[HSE06+D3] AgTlBr₂Cl₂ (space group Cm): mean distance between the silver site and the 6 closest atoms = 2.835 Å